Compound  Symmetry  Case  Theory  Remark  Result
O4SiZn2 phase II  -  V(Zn), Δμ at the growth limit of lowest defect ΔHf  r2SCAN with HSE06 band edges  further charges may be stable  defect formation energy of the +2 charge state for EF at the valence band edge 3.49 eV; defect formation energy of the +1 charge state for EF at the valence band edge 4.52 eV; defect formation energy of the 0 charge state for EF at the valence band edge 5.83 eV; defect formation energy of the -1 charge state for EF at the valence band edge 6.09 eV; defect formation energy of the -2 charge state for EF at the valence band edge 8.26 eV
Rb2Sb2Se3S  P1  N on S's site, in the growth that favours it most  r2SCAN+rVV10 with HSE06 band edges  -  defect formation energy of the -1 charge state for EF at the valence band edge 3.72 eV
La5Li5N12Si4  P-4b2  O(N), 8i, frac. coords. 0.03 0.33 0.81, growth conditions minimizing the defect's E_form  r2SCAN with HSE06 band edges  further charges may be stable  defect formation energy of the +1 charge state for EF at the valence band edge -2.18 eV; defect formation energy of the 0 charge state for EF at the valence band edge 1.30 eV
ilmenite-type GeMgO3  R-3  Al(Ge), Δμ at the growth limit of lowest defect ΔHf  r2SCAN with HSE06 band edges  further charges may be stable  defect formation energy of the 0 charge state for EF at the valence band edge 1.83 eV; defect formation energy of the -1 charge state for EF at the valence band edge 3.51 eV
CuGaS4Zn2  I-42m  V(Ga), Δμ at the growth limit of lowest defect ΔHf  r2SCAN with HSE06 band edges  -  defect formation energy of the +3 charge state for EF at the valence band edge 2.75 eV; defect formation energy of the +2 charge state for EF at the valence band edge 2.35 eV; defect formation energy of the -2 charge state for EF at the valence band edge 4.29 eV; defect formation energy of the -3 charge state for EF at the valence band edge 6.16 eV
wurtzite InP  P63mc  Zr(In), Δμ at the growth limit of lowest defect ΔHf  r2SCAN+rVV10 with HSE06 band edges  further charges may be stable  defect formation energy of the +1 charge state for EF at the valence band edge 1.07 eV; defect formation energy of the 0 charge state for EF at the valence band edge 2.43 eV; defect formation energy of the -1 charge state for EF at the valence band edge 4.36 eV
O4Rb2TbY  P-3m1  Tb(Y), Δμ at the growth limit of lowest defect ΔHf  r2SCAN with HSE06 band edges  -  defect formation energy of the 0 charge state for EF at the valence band edge 0.02 eV
anticotunnite Li2O  -  S(O), Δμ at the growth limit of lowest defect ΔHf  r2SCAN with HSE06 band edges  further charges may be stable  defect formation energy of the +1 charge state for EF at the valence band edge 0.82 eV; defect formation energy of the 0 charge state for EF at the valence band edge 1.94 eV; defect formation energy of the -1 charge state for EF at the valence band edge 9.05 eV; defect formation energy of the -2 charge state for EF at the valence band edge 16.36 eV
diamond-cubic Ge  -  Cr(i), Δμ at the growth limit of lowest defect ΔHf  r2SCAN with HSE06 band edges  further charges may be stable  defect formation energy of the +2 charge state for EF at the valence band edge 2.04 eV; defect formation energy of the +1 charge state for EF at the valence band edge 1.80 eV
Bi3InTe6  R3m  Bi vacancy, site 3a at 0 0 0.1, in the growth that favours it most  r2SCAN+rVV10 with HSE06 band edges  further charges may be stable  defect formation energy of the +1 charge state for EF at the valence band edge 0.91 eV; defect formation energy of the -1 charge state for EF at the valence band edge 1.93 eV; defect formation energy of the -3 charge state for EF at the valence band edge 1.94 eV
CuP2Se  Pbca  F(Se), Δμ at the growth limit of lowest defect ΔHf  r2SCAN+rVV10 with HSE06 band edges  -  defect formation energy of the +1 charge state for EF at the valence band edge 1.43 eV; defect formation energy of the -1 charge state for EF at the valence band edge 2.35 eV
GaO  P41212  Cl(O), Δμ at the growth limit of lowest defect ΔHf  r2SCAN with HSE06 band edges  -  defect formation energy of the +1 charge state for EF at the valence band edge -1.17 eV; defect formation energy of the 0 charge state for EF at the valence band edge 2.29 eV; defect formation energy of the -1 charge state for EF at the valence band edge 4.98 eV
Ba3(BO3)P  P63/mmc  Be on B's site, in the growth that favours it most  r2SCAN with HSE06 band edges  -  defect formation energy of the 0 charge state for EF at the valence band edge 1.31 eV; defect formation energy of the -1 charge state for EF at the valence band edge 1.36 eV
Ga3InN4  Cm  substitutional vanadium on the Ga site, Wyckoff 2a, (x, y, z) = (0.5, 0, 0.5), μi fixed by the compound's decomposition products  r2SCAN with HSE06 band edges  -  defect formation energy of the +2 charge state for EF at the valence band edge -1.93 eV; defect formation energy of the +1 charge state for EF at the valence band edge -0.68 eV; defect formation energy of the 0 charge state for EF at the valence band edge 1.28 eV
Ga2InTe3  C2/m  Br(Te), 4i, frac. coords. 0.47 0 0.68, growth conditions minimizing the defect's E_form  r2SCAN+rVV10 with HSE06 band edges  -  defect formation energy of the +1 charge state for EF at the valence band edge -0.06 eV; defect formation energy of the 0 charge state for EF at the valence band edge 1.08 eV; defect formation energy of the -1 charge state for EF at the valence band edge 1.79 eV
SrZnO2  Pnma  Cl on O's site, site 4c at 0.26 0.25 0.46, in the growth that favours it most  r2SCAN with HSE06 band edges  -  defect formation energy of the 0 charge state for EF at the valence band edge 2.70 eV; defect formation energy of the -1 charge state for EF at the valence band edge 7.14 eV
Ga2TeS4  I4/m  N on S's site, in the growth that favours it most  r2SCAN+rVV10 with HSE06 band edges  further charges may be stable  defect formation energy of the +1 charge state for EF at the valence band edge 3.25 eV; defect formation energy of the 0 charge state for EF at the valence band edge 3.15 eV; defect formation energy of the -1 charge state for EF at the valence band edge 3.83 eV
MgSe8Zn7  F-43m  Zn(Mg), Δμ at the growth limit of lowest defect ΔHf  r2SCAN with HSE06 band edges  Its formation energy is below zero at every Fermi level, so either the crystal takes up this defect in bulk, or a competing phase that would limit it isn't listed  defect formation energy of the +2 charge state for EF at the valence band edge 0.78 eV; defect formation energy of the 0 charge state for EF at the valence band edge -0.12 eV
α-N4Si3  -  P(Si), 6c site (0.09, 0.83, 0.29), most favorable growth conditions for this defect  r2SCAN with HSE06 band edges  further charges may be stable  defect formation energy of the +1 charge state for EF at the valence band edge -1.74 eV; defect formation energy of the 0 charge state for EF at the valence band edge 3.02 eV; defect formation energy of the -1 charge state for EF at the valence band edge 6.93 eV
CaO6Y2Zr  R3  Ca(Y), 3a site (0, 0, 0.72), most favorable growth conditions for the defect  r2SCAN with HSE06 band edges  -  defect formation energy of the 0 charge state for EF at the valence band edge 1.44 eV; defect formation energy of the -1 charge state for EF at the valence band edge 2.60 eV
alpha-CaN2Si  -  N(i), Δμ at the growth limit of lowest defect ΔHf  r2SCAN with HSE06 band edges  further charges may be stable  defect formation energy of the +2 charge state for EF at the valence band edge 1.79 eV; defect formation energy of the +1 charge state for EF at the valence band edge 2.21 eV; defect formation energy of the 0 charge state for EF at the valence band edge 3.29 eV; defect formation energy of the -1 charge state for EF at the valence band edge 5.25 eV; defect formation energy of the -2 charge state for EF at the valence band edge 9.46 eV
Ba2TiOF6  Cc  F vacancy, site 4a at 0.32 0.46 0.05, in the growth that favours it most  r2SCAN with HSE06 band edges  further charges may be stable; Its formation energy is below zero at every Fermi level, so either the crystal takes up this defect in bulk, or a competing phase that would limit it isn't listed  defect formation energy of the +1 charge state for EF at the valence band edge -4.38 eV; defect formation energy of the 0 charge state for EF at the valence band edge -0.18 eV
Ba3S5Ti  I4/mcm  S(i), Δμ at the growth limit of lowest defect ΔHf  r2SCAN+rVV10 with HSE06 band edges  -  defect formation energy of the +2 charge state for EF at the valence band edge 0.44 eV; defect formation energy of the +1 charge state for EF at the valence band edge 0.47 eV; defect formation energy of the 0 charge state for EF at the valence band edge 0.79 eV; defect formation energy of the -1 charge state for EF at the valence band edge 2.91 eV; defect formation energy of the -2 charge state for EF at the valence band edge 4.65 eV
rhombohedral YOF  R-3m  interstitial O, in the growth that favours it most  r2SCAN with HSE06 band edges  -  defect formation energy of the +2 charge state for EF at the valence band edge 0.48 eV; defect formation energy of the +1 charge state for EF at the valence band edge 1.51 eV; defect formation energy of the 0 charge state for EF at the valence band edge 2.69 eV; defect formation energy of the -1 charge state for EF at the valence band edge 5.24 eV